{"formula": "Cu2SiS3", "sg": "Imm2, No. 44", "case": "(100)-oriented surface", "xc": "the study of adsorption in HSE06 (starting from r2SCAN's structures)", "remark": "at this coverage", "adsorption energy of OH by HSE06 [eV]": -0.67, "adsorption energy of O less that of OH by HSE06 [eV]": 2.32}